Calculated properties

B2 RhMn by LDA -> total magnetic moment per atom 1.99 μB/atom